Simulation summary

formula; symmetry; case; method; result
Pt2BiTe; P-6m2; -; r2SCAN; "C11 155 GPa; C12 109 GPa; C13 92.6 GPa; C33 215 GPa; C44 16.8 GPa"
TlErP2Se6; P21; at 300 K; r2SCAN+rVV10; "frequency at 50% cumulative lattice thermal conductivity for 100 nm grains 24 cm-1; frequency at 90% cumulative lattice thermal conductivity for 100 nm grains 63 cm-1"